CsRe₃Se₄Br₂ (space group P2₁/c, monoclinic)
functional: r2SCAN+rVV10
mean Bader charge (Cs): 0.85 e
mean Bader charge (Re): 0.78 e
mean Bader charge (Se): -0.51 e
mean Bader charge (Br): -0.57 e

La₅ScIn₆ (space group Immm, orthorhombic)
functional: r2SCAN
mean Bader charge (La): 1.15 e
mean Bader charge (Sc): 1.37 e
mean Bader charge (In): -1.19 e

rhombohedral Sb (space group R-3m)
functional: r2SCAN+rVV10
mean Bader charge (Sb): 0.00 e

Ti₈Rh₃Pd (space group P4/mmm, tetragonal)
functional: r2SCAN
mean Bader charge (Rh): -1.61 e
mean Bader charge (Pd): -1.45 e